First-principles data

Sc2NbC3 (Immm, #71); r²SCAN; unit-cell volume (12 atoms) 144.2 Å³
chalcopyrite BeSiP2; r²SCAN; unit-cell volume 267.0 Å³; number of atoms in the cell 16
WHfTe3S (Cm, #8); rVV10; unit-cell volume (Z = 2) 319.6 Å³; volume per atom 26.63 Å³
BaZnO2 (P3_121, #152); HSE06; unit-cell volume 202.0 Å³; number of formula units Z 3
C18H14O2S2 (P-1, #2); SevenNet-l3i5+D3(BJ) (machine-learned potential); unit-cell volume (36 atoms) 352.7 Å³
Li2NbF6 (P-31m); SevenNet-0 (machine-learned potential); unit-cell volume 103.0 Å³; number of atoms in the cell 9
HfNbRuZn (I4/mmm, #139); r²SCAN; unit-cell volume 265.8 Å³; number of formula units Z 4; volume per atom 16.61 Å³
Cu2ZnAl2Se5 (Cm, #8); r²SCANh; unit-cell volume 436.7 Å³; number of formula units Z 2
MgZn3O4 (R3m); rigid-ion Morse (force field); unit-cell volume (hexagonal axes) 282.4 Å³; number of atoms in the cell 24
AuRhS2 (R-3m); rev-vdW-DF2; unit-cell volume (hexagonal axes) 227.7 Å³; number of atoms in the cell 12
Sr2NiTeO6 (P21/c); r²SCAN+U; unit-cell volume (Z = 2) 248.6 Å³; volume per atom 12.43 Å³
In2GaAl2P5 (Cm); PBE; unit-cell volume 458.2 Å³; number of formula units Z 2
HfMnRhFe (F-43m, #216); OFR2; unit-cell volume (16 atoms) 227.4 Å³; volume per atom 14.21 Å³
WAlB4 (P6/mmm); r²SCAN; unit-cell volume 51.75 Å³; number of formula units Z 1
Pb2SeTe (Pmmn, #59); r²SCAN+SOC; unit-cell volume 256.0 Å³; number of formula units Z 2
La2Rh2Ir3B4 (Fmmm, #69); r²SCAN; unit-cell volume 633.2 Å³; number of atoms in the cell 44
InGa2P3 (Pmm2); PBEsol; unit-cell volume (12 atoms) 261.2 Å³
HoIr (Pm-3m, #221); vdW-DF2; unit-cell volume (Z = 1) 42.88 Å³
RhSbTe (Pca2_1, #29); r²SCAN; unit-cell volume (Z = 4) 268.3 Å³
Fe2Co2Pt3 (Cmmm); r²SCAN; unit-cell volume 186.8 Å³; number of atoms in the cell 14
Sn3CSi6 (Cm, #8); PBEsol; unit-cell volume (20 atoms) 430.6 Å³
LaMg2AsS5 (P-1, #2); r²SCAN+rVV10; unit-cell volume (36 atoms) 747.0 Å³; volume per atom 20.75 Å³
HgZnCoF6 (P-31c, #163); r²SCAN+U; unit-cell volume (Z = 2) 238.1 Å³
CsAgMnTe3 (P21/m); r²SCAN+rVV10; unit-cell volume (12 atoms) 379.3 Å³; volume per atom 31.61 Å³
Fe2Ni3 (C2/m); PBEsol; unit-cell volume 107.2 Å³; number of atoms in the cell 10; volume per atom 10.72 Å³
Cs2O8IBr (I-4m2, #119); HSE06; unit-cell volume 535.2 Å³; number of formula units Z 2
RhBi3 (Pnma, #62); PBE; unit-cell volume (Z = 4) 449.6 Å³
CaHfSb2 (Cm); HSE06; unit-cell volume 227.3 Å³; number of atoms in the cell 8
MoSn2 (P6_222, #180); PBEsol; unit-cell volume (Z = 3) 172.5 Å³; volume per atom 19.16 Å³
TiFeO3 (Amm2); HSE06; unit-cell volume (Z = 2) 117.6 Å³; volume per atom 11.76 Å³
Ru6CuRhAl16 (C2/m, #12); PBEsol; unit-cell volume 663.2 Å³; number of formula units Z 2
Ag2GeS3 (Cmc2_1, #36); r²SCAN; unit-cell volume (Z = 4) 537.1 Å³